Calculations on a-(SnO2)0.66(MgO)0.25(SiO2)0.09 with r²SCAN+rVV10 (remark: a learned potential made the glass) yield a S_vib at T = 300 K of 2.21 k_B per atom and a ZPE of 72.9 meV per atom.

With r2SCAN, we obtain for Ca5Pd6Sn6 (Im-3m) a distance to the convex hull of 22 meV per atom, a cohesive energy of the solid of 3.99 eV per atom, a DOS at the Fermi level of 0.33 per eV per atom, a bare electronic specific heat coefficient γ of 13.1 mJ/(mol K²), a crystal density of 6.62 g/cm³ and a formation enthalpy with spin-orbit coupling of -0.778 eV per atom.

Calculations on NiAl2 (P21/m) with PBEsol+DMFT yield a γ_el of 4.029 mJ/(mol K²).

Calculations on Ba3Sr2Ca2In4 (P-3m1) with r2SCAN yield a distance to the convex hull of 97 meV per atom, a cohesive energy of the solid of 2.51 eV per atom, a DOS at the Fermi level of 0.39 per eV per atom, a bare electronic specific heat coefficient γ of 10.1 mJ/(mol K²) and a crystal density of 4.22 g/cm³.

Calculations on Co2Cu3In5 (P3m1) with PBEsol+DMFT yield a γ_el of 46.76 mJ/(mol K²).

With PBEsol+DMFT, we obtain for NiCuAsO (P4/nmm) (on the lattice of PdCuAsO) a γ_el of 9.436 mJ/(mol K²).

Calculations on CaPdCoP2 (F222) with PBEsol+DMFT yield a γ_el of 20.470 mJ/(mol K²).

Calculations on Eu2AsBr (R-3m) with r²SCAN+rVV10 yield a distance to the convex hull of 0.0 meV per atom, a cohesive energy of the solid of 4.16 eV per atom, a DOS at the Fermi level of 0.32 per eV per atom, a bare electronic specific heat coefficient γ of 3.04 mJ/(mol K²) and a crystal density of 6.44 g/cm³.

Calculations on MgTiAu2 (Pmmm) with r2SCAN yield a distance to the convex hull of 22 meV per atom, a cohesive energy of the solid of 3.83 eV per atom, a DOS at the Fermi level of 0.52 per eV per atom, a bare electronic specific heat coefficient γ of 4.84 mJ/(mol K²), a crystal density of 11.24 g/cm³ and a formation enthalpy with spin-orbit coupling of -0.546 eV per atom.

Calculations on Ta4CrW3N4 (I4mm) (+1.5% biaxial strain in the (001) plane) with PBEsol+DMFT (remark: doubtful: the k-mesh, or the interpolation on it, may be too coarse) yield a γ_el of 8.26 mJ/(mol K²).

With r2SCAN, we obtain for LaSc2Mg9 (R-3m) a distance to the convex hull of 50 meV per atom, a cohesive energy of the solid of 2.31 eV per atom, a DOS at the Fermi level of 0.81 per eV per atom, a bare electronic specific heat coefficient γ of 22.8 mJ/(mol K²) and a crystal density of 2.50 g/cm³.

With r2SCAN, we obtain for LaMg4Ga3 (P4/mmm) a distance to the convex hull of 0.0 meV per atom, a cohesive energy of the solid of 2.80 eV per atom, a DOS at the Fermi level of 0.33 per eV per atom, a bare electronic specific heat coefficient γ of 6.24 mJ/(mol K²) and a crystal density of 4.10 g/cm³.

With r2SCAN, we obtain for Mg5In4 (I4/mmm) a distance to the convex hull of 38 meV per atom, a cohesive energy of the solid of 2.11 eV per atom, a DOS at the Fermi level of 0.39 per eV per atom, a bare electronic specific heat coefficient γ of 8.28 mJ/(mol K²) and a crystal density of 4.68 g/cm³.

With r2SCAN, we obtain for Cu2O2F (I4/mmm) a distance to the convex hull of 162 meV per atom, a cohesive energy of the solid of 3.73 eV per atom, a DOS at the Fermi level of 0.34 per eV per atom, a bare electronic specific heat coefficient γ of 4.00 mJ/(mol K²) and a crystal density of 4.36 g/cm³.

With PBEsol+DMFT, we obtain for Ni2Cu3Au3 (P2/m) a γ_el of 22.240 mJ/(mol K²).

With PBEsol+DMFT, we obtain for a (100) slab of MnCo (Pmma) (film 7.8 angstroms in thickness) a γ_el of 13.194 mJ/(mol K²).